Computed values

Sn₄Ge₆S₂Te₅Se₃ [Pm]; optB86b-vdW; unit cell volume: 534.9 Å³; number of formula units Z: 1
Fe3Ni24Ge4Sb [Pm-3m]; DFT (r2SCAN); unit cell volume: 358.1 Å³; number of atoms in the cell: 32
Pb₅HgTe₆ [C2/m]; PET-MAD-S 1.6 (machine-learned potential); unit cell volume: 817.8 Å³; number of atoms in the cell: 24
α-NaFeO2-type SrHfN₂; r2SCAN+rVV10; unit cell volume (hexagonal axes): 169.8 Å³; number of formula units Z: 3; volume per atom: 14.15 Å³
NaMg3Al8 [P3m1]; DFT (r2SCAN); unit cell volume: 225.1 Å³; number of atoms in the cell: 12
CaZnPt₂O₆ [Cmmm]; DFT (r2SCAN); unit cell volume (Z = 2): 235.4 Å³
AgPN₂ [I4̄2d]; optB88-vdW; unit cell volume (Z = 4): 180.9 Å³; volume per atom: 11.30 Å³
Na₃Sr₃GaP₄ [P6₃mc]; r2SCAN+rVV10; unit cell volume: 555.1 Å³; number of formula units Z: 2; volume per atom: 25.23 Å³
WOsBe [Pnma]; DFT (r2SCAN); unit cell volume (12 atoms): 151.2 Å³; volume per atom: 12.60 Å³
Hf6Ta2Si2GeC [C2]; DFT-PBEsol; unit cell volume: 401.4 Å³; number of formula units Z: 2
AgHgS [Cmcm]; PET-OMAD-S (machine-learned potential) (remark: doubtful: it relaxed to a cell whose proportions differ from the given one's by over 8%); unit cell volume (12 atoms): 291.6 Å³
2H-stannic sulfide [P3̄m1]; r2SCAN+D3(BJ); unit cell volume (3 atoms): 68.90 Å³
LaZn2 [Imma]; DFT-PBEsol; unit cell volume: 253.2 Å³; number of atoms in the cell: 12
ordered Ba₀.₅Sr₀.₂₅Ca₀.₂₅ [P4mm]; AM05; unit cell volume: 200.6 Å³; number of atoms in the cell: 4; volume per atom: 50.16 Å³
Co₃Ir₂Si₅ [C2/m]; DFT (r2SCAN); unit cell volume (Z = 2): 238.3 Å³
In2S3 [P21/m]; SOGGA; unit cell volume: 227.5 Å³; number of formula units Z: 2